Calculated properties

Co₃Al₃Si (space group R3̄m) was studied in r2SCAN, from the Fermi surface, where its mean plasma frequency equals 5.45 eV.
Within r2SCAN, from the Fermi surface, antiperovskite Ti₃AlC is found to have a mean plasma frequency of 3.14 eV.